Task: estimate the r²SCAN result for CuHfNb7O21Ru (P1, No. 1).
Answer: volume of the unit cell (31 atoms) 343.8 Å³ and volume per atom 11.09 Å³

Task: estimate the r²SCAN+rVV10 result for Cd$_{13}$Sb$_{10}$ (P-1).
Answer: volume of the unit cell 1288 Å³ and number of formula units Z 2

Q: What does r²SCAN give for IrCo7Ni2 (C2/m)?
A: The volume of the unit cell is 223.8 Å³ and the number of atoms in the cell is 20.

Q: What does GGA-PBEsol give for spinel Al$_{2}$MgSe$_{4}$?
A: The volume of the unit cell is 1237 Å³ and the number of formula units Z is 8.

Q: What does vdW-DF-C09 give for AgIrLa$_{2}$ (P2$_{1}$/m)?
A: The volume of the unit cell is 201.6 Å³, the number of formula units Z is 2 and the volume per atom is 25.20 Å³.

Task: estimate the LDA result for SnCdP$_{2}$ chalcopyrite.
Answer: volume of the unit cell 389.2 Å³, number of atoms in the cell 16 and volume per atom 24.33 Å³

Task: estimate the HSE result for Al$_{3}$Cu$_{3}$Rh (R3m).
Answer: volume of the unit cell (hexagonal axes) 285.9 Å³, number of atoms in the cell 21 and volume per atom 13.61 Å³

Task: estimate the r²SCAN+rVV10 result for BiY$_{3}$O$_{6}$ (R-3m).
Answer: volume of the unit cell (hexagonal axes, Z = 3) 471.3 Å³

Task: estimate the PET-OMat-S (machine-learned potential) result for VGeSi (I4mm).
Answer: volume of the unit cell 83.16 Å³ and number of atoms in the cell 6

Q: What does GGA-PBE give for SiNb$_{2}$N$_{3}$ (P-3m1)?
A: The volume of the unit cell is 117.8 Å³ and the number of atoms in the cell is 12.

Task: estimate the r²SCAN result for RbNi2P2 (C2/m).
Answer: volume of the unit cell (Z = 2) 199.6 Å³ and volume per atom 19.96 Å³

Q: What does rev-vdW-DF2 give for CrVTe4 (P2/m)?
A: The volume of the unit cell (Z = 1) is 151.4 Å³ and the volume per atom is 25.23 Å³.

Q: What does r²SCAN+U give for TiCrSbO$_{6}$ (P4$_{2}$nm)?
A: The volume of the unit cell is 192.8 Å³ and the number of atoms in the cell is 18.

Q: What does HSE give for TaPdS2 (P-6m2)?
A: The volume of the unit cell is 70.79 Å³ and the number of formula units Z is 1.

Q: What does r²SCAN+rVV10 give for ZrWSe4 (P21/m)?
A: The volume of the unit cell is 278.5 Å³ and the number of formula units Z is 2.

Q: What does GGA-PBEsol give for AlHfCN (P3m1)?
A: The volume of the unit cell (Z = 2) is 87.43 Å³ and the volume per atom is 10.93 Å³.

Q: What does r²SCAN give for Co$_{8}$Fe$_{7}$Sb (Pm-3m)?
A: The volume of the unit cell (16 atoms) is 191.7 Å³.

Q: What does r²SCAN+D3(BJ) give for C$_{10}$H$_{6}$O$_{2}$ (P-1)?
A: The volume of the unit cell is 351.0 Å³, the number of formula units Z is 2 and the volume per atom is 9.749 Å³.

Task: estimate the MACE-MPA-0 (machine-learned potential) result for CoRu$_{3}$ (C2/m).
Answer: volume of the unit cell 209.2 Å³ and number of atoms in the cell 16

Task: estimate the HSE12 result for MgHg4S3Se2 (R3m).
Answer: volume of the unit cell (hexagonal axes) 794.6 Å³ and number of formula units Z 3

Q: What does r²SCAN give for Rh$_{5}$MnS$_{8}$ (F-43m)?
A: The volume of the unit cell (56 atoms) is 978.3 Å³ and the volume per atom is 17.47 Å³.

Task: estimate the r²SCAN result for CdSiO$_{3}$ (Ibam).
Answer: volume of the unit cell 534.2 Å³, number of atoms in the cell 40 and volume per atom 13.35 Å³

Q: What does GGA-PBEsol give for HgCdSn$_{2}$Te$_{4}$ (Cm)?
A: The volume of the unit cell is 493.5 Å³ and the number of formula units Z is 2.

Task: estimate the GGA-PBE result for MgBa$_{3}$P$_{2}$O (P4/mmm).
Answer: volume of the unit cell 230.3 Å³, number of atoms in the cell 7 and volume per atom 32.90 Å³

Q: What does HSEsol give for SbAsP$_{6}$ (R3)?
A: The volume of the unit cell (hexagonal axes, Z = 3) is 497.2 Å³.

Task: estimate the r²SCAN result for Ta2WAl (P4/mmm).
Answer: volume of the unit cell (4 atoms) 67.25 Å³

Q: What does r²SCAN give for Ga$_{4}$RuY$_{2}$Ge$_{2}$ (I4/mmm)?
A: The volume of the unit cell (18 atoms) is 349.9 Å³.

Q: What does r²SCAN give for Mg$_{8}$SeTe$_{7}$ (Pmm2)?
A: The volume of the unit cell is 524.2 Å³ and the number of formula units Z is 1.

Task: estimate the EAM (force field) result for Al$_{3}$NiTa$_{2}$ (P6$_{3}$/mmc) (remark: doubtful: it relaxed to a cell whose proportions differ from the given one's by over 8%).
Answer: volume of the unit cell (Z = 2) 191.4 Å³

Q: What does MACE-MPA-0+D3(BJ) (machine-learned potential) give for AlGa$_{2}$In$_{2}$As$_{2}$Sb$_{3}$ (Cm)?
A: The volume of the unit cell is 567.9 Å³, the number of formula units Z is 2 and the volume per atom is 28.40 Å³.

Task: estimate the r²SCAN+D4 result for SbSCl (C2/m).
Answer: volume of the unit cell 310.1 Å³, number of formula units Z 4 and volume per atom 25.84 Å³

Task: estimate the GGA-PBEsol result for K2LaYO4 (P2/m).
Answer: volume of the unit cell (8 atoms) 135.8 Å³